Computed values

| crystal | symmetry | theory | remark | result |
|---|---|---|---|---|
| Ga8P7Sb | I-42m | GFN1-xTB (tight binding) | - | unit cell volume 742.0 Å³; number of atoms in the cell 32; volume per atom 23.19 Å³ |
| NiMnAl2O6 | R-3 | r2SCAN+U | - | unit cell volume (hexagonal axes, Z = 6) 541.8 Å³ |
| bismuth niobate (BiNbO4) | C2/c | r²SCAN | - | unit cell volume 334.6 Å³; number of formula units Z 4 |
| ferrosoferric oxide (Fe3O4) | C2/m | r2SCAN+U | - | unit cell volume 150.5 Å³; number of formula units Z 2; volume per atom 10.75 Å³ |
| L12 AuCu3 | Pm-3m | r²SCAN | - | unit cell volume 52.84 Å³; number of formula units Z 1 |
| CuPtTe4 | P2/m | r2SCAN+rVV10 | - | unit cell volume 146.1 Å³; number of atoms in the cell 6; volume per atom 24.35 Å³ |
| Cs2Zn3S4 | C222 | GGA-PBE | - | unit cell volume (Z = 2) 475.2 Å³ |
| CsCoBr3 | Pm-3m | r²SCAN | not the ground state | unit cell volume (Z = 1) 145.3 Å³ |
| IrAl2 | Fm-3m | DFT-LDA | - | unit cell volume 195.9 Å³; number of formula units Z 4 |
| Tl2Ga2SeTe3 | Cmmm | PET-OMat-S (machine-learned potential) | - | unit cell volume 1005 Å³; number of formula units Z 4; volume per atom 31.41 Å³ |
| La2ScInN | P4/mmm | TM | - | unit cell volume 119.0 Å³; number of atoms in the cell 5 |
| TaSeTe | P-6m2 | rev-vdW-DF2 | - | unit cell volume (6 atoms) 146.5 Å³ |
| Be2Si2AsP3 | C2 | r²SCAN | - | unit cell volume 275.5 Å³; number of formula units Z 2 |
| Rb4Sn9 | I4mm | r²SCAN | - | unit cell volume (Z = 2) 1093 Å³; volume per atom 42.05 Å³ |
| GeSe2 | P41212 | MACE-MPA-0 (machine-learned potential) | - | unit cell volume 341.4 Å³; number of formula units Z 4 |
| Li4HgBi3 | P4/mmm | r2SCAN+rVV10 | - | unit cell volume (8 atoms) 175.2 Å³ |
| LiTiRhSn | F-43m | PET-OMAD-S (machine-learned potential) | - | unit cell volume (Z = 4) 241.4 Å³ |
| La2InCd | P4/mmm | SCAN | - | unit cell volume (4 atoms) 121.9 Å³ |
| YCuSnS3 | P21/m | SG4 | - | unit cell volume (Z = 2) 243.9 Å³ |
| NbRuSi | P-62m | r²SCAN | - | unit cell volume (Z = 3) 132.3 Å³ |
| In3Ga3Sb2As4 | Pm | GGA-PBEsol | - | unit cell volume (12 atoms) 329.4 Å³ |
| Heusler Ni2HfAl | Fm-3m | MS2 | - | unit cell volume 217.8 Å³; number of formula units Z 4; volume per atom 13.61 Å³ |
| Co2Pd2Ni5 | C2/m | GGA-PBEsol | - | unit cell volume 205.7 Å³; number of formula units Z 2 |
| Ca2La2O5 | I4/mmm | r²SCAN | - | unit cell volume 298.1 Å³; number of atoms in the cell 18 |
| Mn2FeZnC | P4/mmm | GGA-PBE | - | unit cell volume 56.51 Å³; number of formula units Z 1 |
| In4P3N | P-43m | GGA-PBE | - | unit cell volume (8 atoms) 187.3 Å³ |
| AlMoO3 | P21/m | r²SCAN | - | unit cell volume (10 atoms) 111.2 Å³ |
| Ag2GaInS4 | I-4 | GGA-PBEsol | - | unit cell volume 357.7 Å³; number of formula units Z 2; volume per atom 22.36 Å³ |
| Ti2Ga2C | P63/mmc | GGA-PBEsol | - | unit cell volume 145.4 Å³; number of atoms in the cell 10; volume per atom 14.54 Å³ |
| Bi3CuGe5MoO18 | P1 | r2SCANh | - | unit cell volume 447.2 Å³; number of atoms in the cell 28 |
| beryllium aluminum oxide (BeAl2O4) | Pmma | r²SCAN | - | unit cell volume 114.2 Å³; number of formula units Z 2 |
| La3Nb2N6 | I4/mmm | optB86b-vdW | - | unit cell volume 331.8 Å³; number of atoms in the cell 22; volume per atom 15.08 Å³ |